Formula & Space group & Functional & Electron polaron coupling constant α & Polaronic binding energy of a conduction electron [meV] & Polaronic electron mass [m_e] & α_h & Hole polaron binding energy [meV] & Average ħω_LO [meV] \\
\hline
MgCd2S3 & Imm2 & r2SCAN meta-GGA & 0.724 & 29 & 0.24 & 1.51 & 60 & 39 \\